First-principles data

Within DFT-PBEsol, B2 RuGa (#221) ((110)-plane biaxial strain: +2%, cell clamped out of plane) is found to have a lowest q = 0 optical phonon frequency ν<sub>opt</sub> (minus sign if imaginary) of 189.2 cm^-1, an electron-phonon interaction constant lambda of 0.740 and an electron mean free path at 300 K of 4.353 nm.